First-principles data

r²SCAN predicts that ScRh2PtB in P4/mmm has a unit cell volume of 70.25 Å³ and a number of formula units Z of 1.
GGA-PBEsol predicts that La2GaAlS6 in P4/mmm has a unit cell volume of 201.2 Å³ and a number of atoms in the cell of 10.
r2SCAN+rVV10 predicts that Zn3SnO5 in Pmn21 has a volume of the conventional unit cell of 847.4 Å³ and a number of formula units Z of 8.
HSE gives Ni6InPdSn3Sb in Pmm2 a volume of the unit cell of 197.1 Å³ and a number of atoms in the cell of 12.
r2SCAN+SOC gives RuPtAl2 in Pmmm a unit-cell volume (Z = 1) of 54.65 Å³.
r2SCAN+rVV10 gives Eu in Im-3m a unit cell volume (2 atoms) of 83.42 Å³.
GGA-PBEsol predicts that TaNb2Si2 in P4/mbm has a unit cell volume (10 atoms) of 155.2 Å³.
SevenNet-l3i5 (machine-learned potential) predicts that Al3Ni2 in R-3m has a volume of the conventional unit cell (hexagonal axes, 15 atoms) of 204.3 Å³.
r2SCAN+rVV10 predicts that HfGeS3 in Pnma has a cell volume (20 atoms) of 459.6 Å³.
GGA-PBEsol gives Ti3IrCo2 in P-3m1 a volume of the conventional unit cell of 161.7 Å³ and a number of formula units Z of 2.
PET-OMat-S (machine-learned potential) gives Zr2CoFeIn in Cmmm a unit cell volume of 348.8 Å³, a number of atoms in the cell of 20 and a volume per atom of 17.44 Å³.
MEAM (force field) predicts that CoNiAl2 in P4/mmm has a conventional cell volume (Z = 1) of 47.26 Å³ and a volume per atom of 11.81 Å³.
r²SCAN predicts that KNaSO4 in P3m1 has a volume of the unit cell of 192.1 Å³ and a number of formula units Z of 2.
r2SCAN+rVV10 predicts that Cu2MnTe2 in P2/c has a volume of the unit cell of 209.9 Å³ and a number of atoms in the cell of 10.
GGA-PBEsol predicts that K4TaNb3N8 in P-4 has a unit cell volume of 289.2 Å³, a number of formula units Z of 1 and a volume per atom of 18.07 Å³.
MS-B86bl gives Co2ZrSi2 in I4/mmm a volume of the unit cell (10 atoms) of 132.9 Å³.
PBE+U gives MgV2F8 in I4/mmm a conventional cell volume of 244.0 Å³, a number of atoms in the cell of 22 and a volume per atom of 11.09 Å³.
GGA-PBE gives HfSi in P63/mmc a volume of the unit cell of 80.61 Å³ and a number of atoms in the cell of 4.
MACE-MPA-0 (machine-learned potential) predicts that Cu5Sn in F-43m has a unit cell volume (Z = 4) of 336.6 Å³ and a volume per atom of 14.02 Å³.
r2SCANh predicts that Th2AsON in P3m1 has a unit-cell volume (Z = 1) of 99.35 Å³ and a volume per atom of 19.87 Å³.
GGA-PBEsol gives AgYPo2 in Imma a volume of the conventional unit cell (32 atoms) of 951.1 Å³.
r²SCAN gives Y6MgSi2S14 in P3 a unit cell volume of 478.9 Å³ and a number of atoms in the cell of 23.
HISS gives AgZn2AlTe4 in I-42m a conventional cell volume of 471.7 Å³ and a number of formula units Z of 2.
PET-OMat-S (machine-learned potential) gives cubic BAs in F-43m a conventional cell volume of 111.9 Å³ and a number of formula units Z of 4.
rev-vdW-DF2 gives Mo3SSe5 in P3m1 a cell volume V of 177.4 Å³ and a number of atoms in the cell of 9.
HSE06+D3 predicts that Sc3AsSe2Br2 in Immm has a volume of the conventional unit cell (Z = 2) of 381.8 Å³ and a volume per atom of 23.86 Å³.
GFN1-xTB (tight binding) predicts that In2Ga2Al3As7 in R3m has a volume of the conventional unit cell (hexagonal axes) of 980.0 Å³ and a number of formula units Z of 3.
r2SCAN+U+rVV10 gives LiNiO2 in C2/m a cell volume (Z = 2) of 66.16 Å³.
r²SCAN predicts that VOF3 in I41/a has a cell volume (80 atoms) of 1036 Å³.
GGA-PBE gives BaCaZr2O6 in Fm-3m a volume of the conventional unit cell of 587.2 Å³ and a number of formula units Z of 4.
r²SCAN gives PrPd2Au4 in I4/mmm a unit cell volume of 265.6 Å³, a number of formula units Z of 2 and a volume per atom of 18.97 Å³.
r2SCAN+U predicts that ι-Ce7O12 has a volume of the conventional unit cell (hexagonal axes, Z = 3) of 893.2 Å³ and a volume per atom of 15.67 Å³.